* MoPd in Pm-3m, cubic: MEAM (force field) relative energy vs. the Pmma polymorph 3.45 meV atom⁻¹